Calculated properties

tetragonal VFe6Ge (vanadium iron germanide) in P4/mmm / r²SCAN / unscreened Drude ħω_p: 4.16 eV / lowest principal unscreened plasma frequency: 3.26 eV / lowest plasmon excitation energy: 16.76 eV / solar absorptivity of the opaque material: 39 % / light transmittance τv of a 10 nm layer: 18 % / spectral width of the hyperbolic regime: 0.00 eV
HfVFe in Imma / r²SCAN / unscreened Drude ħω_p: 3.90 eV / lowest principal unscreened plasma frequency: 3.71 eV / lowest plasmon excitation energy: 9.20 eV / quasi-static Q_LSPR (−ε1/ε2) at 633 nm: 0.07 / solar absorptivity of the opaque material: 40 % / light transmittance τv of a 10 nm layer: 16 %
orthorhombic Al3HfNiRh2Zr2 in Amm2 / r²SCAN / unscreened Drude ħω_p: 3.41 eV / lowest principal unscreened plasma frequency: 1.91 eV / lowest plasmon excitation energy: 16.72 eV / solar absorptivity of the opaque material: 42 % / light transmittance τv of a 10 nm layer: 16 % / spectral width of the hyperbolic regime: 0.00 eV
orthorhombic W-Mo compound WMo15 in Cmmm / r²SCAN / unscreened Drude ħω_p: 8.20 eV / lowest plasmon excitation energy: 11.13 eV / solar absorptivity of the opaque material: 34 % / light transmittance τv of a 10 nm layer: 13 % / spectral width of the hyperbolic regime: 0.00 eV / mean interband ε″ (800–2500 nm): 19
hexagonal Ni-Ir compound NiIr3 in P-6m2 / r²SCAN / unscreened Drude ħω_p: 6.17 eV / lowest principal unscreened plasma frequency: 4.20 eV / quasi-static Q_LSPR (−ε1/ε2) at 633 nm: 0.39 / solar absorptivity of the opaque material: 26 % / light transmittance τv of a 10 nm layer: 12 % / spectral width of the hyperbolic regime: 0.00 eV
orthorhombic Ti2Ta2NbB6 (titanium tantalum niobium boride) in Cmmm / r²SCAN / unscreened Drude ħω_p: 3.75 eV / lowest principal unscreened plasma frequency: 3.11 eV / lowest plasmon excitation energy: 22.60 eV / solar absorptivity of the opaque material: 45 % / light transmittance τv of a 10 nm layer: 26 % / spectral width of the hyperbolic regime: 0.00 eV
rhombohedral Sr-Zn-Sn compound SrZn3Sn3 in R-3m / r²SCAN / unscreened Drude ħω_p: 4.13 eV / lowest principal unscreened plasma frequency: 2.18 eV / lowest plasmon excitation energy: 12.25 eV / quasi-static Q_LSPR (−ε1/ε2) at 633 nm: 0.13 / solar absorptivity of the opaque material: 34 % / light transmittance τv of a 10 nm layer: 20 %
tetragonal Ni-Au compound NiAu3 in P4/mmm / r²SCAN / unscreened Drude ħω_p: 3.52 eV / lowest principal unscreened plasma frequency: 3.10 eV / quasi-static Q_LSPR (−ε1/ε2) at 633 nm: 0.70 / solar absorptivity of the opaque material: 29 % / light transmittance τv of a 10 nm layer: 28 % / spectral width of the hyperbolic regime: 0.00 eV